Computed values

With LDA, we obtain for Na₅F₇ (#166) a unit-cell volume (hexagonal axes, 36 atoms) of 432.7 Å³.
With PBEsol+D3, we obtain for ZnHg5Se4Te2 (P3m1) a unit-cell volume of 339.8 Å³, a number of formula units Z of 1 and a volume per atom of 28.31 Å³.
Calculations on Sc3Co7B2 (P63/mmc) with r²SCAN yield a unit-cell volume (24 atoms) of 286.8 Å³.
With PET-OMat-S (machine-learned potential), we obtain for RbInSbH (#160) a unit-cell volume (hexagonal axes, Z = 3) of 380.7 Å³.